DFT results

formula & space group & functional & result \\
\hline
Ba4Cu3ReO12 & P3m1 & r2SCAN & volume of the conventional unit cell (Z = 1) 268.8 Å³ \\
TlLuLi & P6$_3$/mmc, no. 194 & r2SCAN & volume of the conventional unit cell 268.0 Å³; number of formula units Z 4 \\
TlCuMnS3 & P21/m & r2SCAN & cell volume V 244.4 Å³; number of formula units Z 2 \\
C$_6$H$_5$FN$_2$ & P$\bar{1}$, no. 2 & PET-MAD-S 1.6+D3(BJ) (machine-learned potential) & volume of the conventional unit cell (Z = 2) 281.1 Å³; volume per atom 10.04 Å³ \\